DFT results

Formula	Space group	Case	Functional	G0W0 hole density-of-states effective mass [m₀]
Lu2Zr4O11	Cm	start: r²SCAN, carriers: holes	G0W0 from r²SCAN, with spin-orbit coupling where it matters, at 300 K	3.05